Computed values

crystal & space group & case & method & result \\
\hline
MgAl2O4 spinel & Fd-3m & O 1s core level, reference: IrO2, in space group 136 & r²SCAN & binding energy from the valence band top 528.36 eV; binding energy shift -1.64 eV; initial state part of the shift -4.42 eV; screening part of the shift 2.78 eV \\
FeBiO$_3$ & R3m & O 1s core level, reference: IrO2, in space group 136 & r²SCAN & binding energy from the valence band top 528.31 eV; binding energy shift -1.69 eV; initial state part of the shift -2.38 eV; screening part of the shift 0.69 eV \\
WSc$_6$O$_{12}$ & R$\bar{3}$ & O 1s core level & HSE & binding energy from the valence band top 526.25 eV \\
Y$_4$Ba$_3$O$_9$ & R32 & Y 3d5/2 core level & HSE & binding energy from the valence band top 152.70 eV \\
Mn$_4$Y$_8$Ba$_5$O$_{21}$ & I4/m & Mn 2p3/2 core level & HSE & binding energy from the valence band top 637.93 eV \\
Ba6Nb5S17 & P1 & S 2p core level, reference: 2H-TaS2, in space group 194 & r²SCAN & binding energy from the valence band top 161.22 eV; binding energy shift 0.41 eV; initial state part of the shift 0.22 eV \\